{"compound": "C4H4O6Pb", "space_group": "P212121", "method": "r2SCAN+rVV10", "occupation n_6s per Pb atom": 1.9, "mean energy of the filled lead 6s states measured from the valence band edge [eV]": -5.19, "occupation n_6p per Pb atom": 0.9, "mean energy of the filled lead 6p states measured from the valence band edge [eV]": -3.95, "occupation n_1s per H atom": 0.5, "mean energy of the filled hydrogen 1s states measured from the valence band edge [eV]": -6.22}
{"compound": "akimotoite (magnesium metasilicate)", "method": "r2SCAN", "calculated lowest direct bandgap [eV]": 7.23, "experiment": "MgSiO3 (enstatite, Pbca): band gap 8.8 eV (300 K, normal-incidence specular reflectance)"}
{"compound": "TiC (100) on La2GeI2 (0001)", "method": "r2SCAN+rVV10", "remark": "this method failed a lab check: work of separation", "work of separation [J/m^2]": 0.290}
{"compound": "matlockite-type BaBrF", "space_group": "P4/nmm", "method": "AFQMC on cohesion (against r2SCAN+rVV10)", "auxiliary-field quantum Monte Carlo correction to the cohesive energy [eV/atom]": -0.16}
{"compound": "Ca5SeS4", "space_group": "C2/m", "system": "Li on Ca's site, site 4i at 0.4 0 0.6, in the growth that favours it most", "method": "r2SCAN with HSE06 band edges", "remark": "further charges may be stable", "ΔHf (EF = E_VBM + Eg/2) [eV]": 0.16}
{"compound": "Ge (110)/LiO (10-10) heterojunction", "method": "r2SCAN+rVV10 with HSE06 band edges", "valence-band offset (Ge minus LiO) [eV]": 1.80, "conduction-band offset (Ge minus LiO) [eV]": -1.89}
{"compound": "Pd14FeMn", "space_group": "P4/mmm, #123", "method": "r2SCAN+SOC", "magnetic anisotropy energy density [MJ/m³]": -0.47, "MAE [meV per magnetic atom]": -0.35, "spin magnetisation [T]": 0.59}
{"compound": "Cu2ZnSnSe4", "space_group": "I-42m", "method": "r2SCAN+SOC", "remark": "The undoped crystal's own electrons and holes change the coefficient by 10 μV/K or more up to 10¹⁹ per cm³ at 300 K, up to 10²⁰ at 600 K and up to 10²⁰ at 900 K, and the second set's often at heavier doping and lower temperature too. Those values, of which some even have their sign reversed, hang on the gap, and on giving electrons and holes the same relaxation time. r2SCAN usually makes a gap too narrow. HSE06 gives these bands a gap of 0.57 eV", "undoped electrical conductivity over relaxation time at 300 K [×10¹⁸ per Ω m s]": 0.59, "undoped electrical conductivity over relaxation time at 600 K [×10¹⁸ per Ω m s]": 1.9, "undoped electrical conductivity over relaxation time at 900 K [×10¹⁸ per Ω m s]": 4.3}
{"compound": "HfZrO4 (HZO)", "space_group": "Cmmm, #65", "system": "at 600 K", "method": "r2SCAN", "lattice heat conductivity [W/(m·K)]": 9.1, "lattice thermal conductivity κl in the absence of isotopic disorder [W/(m·K)]": 9.1, "κph with boundary scattering for 100 nm grains [W/(m·K)]": 6.7, "phonon thermal diffusivity [mm²/s]": 3.0, "isochoric heat capacity Cv [MJ/(m³ K)]": 3.03, "mode-heat-capacity-weighted average anharmonic linewidth as a percentage of frequency": 4.1}
{"compound": "Al4PbCaO8", "space_group": "Imm2, #44", "system": "(010) facet", "method": "r2SCAN", "E_surf [J/m^2]": 1.43}
{"compound": "NiB (nickel monoboride)", "space_group": "Pnma, #62", "method": "PBEsol", "lowest optical phonon frequency at Γ (imaginary shown as negative) [cm^-1]": 178.5}
{"compound": "Y8Ge5S", "space_group": "I-4, #82", "method": "r2SCAN", "Y–S nearest-neighbor distance [Å]": 2.82, "Y–Ge nearest-neighbor distance [Å]": 2.86}
{"compound": "Zr6CO2", "space_group": "P-31m, #162", "method": "r2SCAN", "Zr–C nearest-neighbor distance [Å]": 2.29, "Zr–O nearest-neighbor distance [Å]": 2.31}
{"compound": "BiB2O4F", "space_group": "P3_2, #145", "system": "V_B center, site 3a at 0.02 0.4 0.45", "method": "r2SCAN with HSE06 band edges", "remark": "further charges may be stable", "PL FWHM (300 K, electron capture, initial charge -2) [eV]": 0.73}
{"compound": "NiFe5P6O24", "space_group": "P1, #1", "method": "r2SCAN+U", "principal EFG component Vzz at the Ni site [×10²¹ V/m²]": -7.20, "Ni quadrupolar asymmetry parameter ηQ": 0.33, "size of the Ni NMR quadrupolar coupling CQ [MHz]": 28.2, "highest Ni NQR frequency [MHz]": 14.4}
{"compound": "Pd(IO3)2", "space_group": "Pbca", "system": "C on O's site, site 8c at 0.12 0.68 0.61, in equilibrium with the phases into which the crystal would decompose", "method": "r2SCAN+rVV10 with HSE06 band edges", "remark": "further charges may be stable", "defect formation energy of the +2 charge state for EF at the valence band edge [eV]": 7.10, "defect formation energy of the 0 charge state for EF at the valence band edge [eV]": 6.10}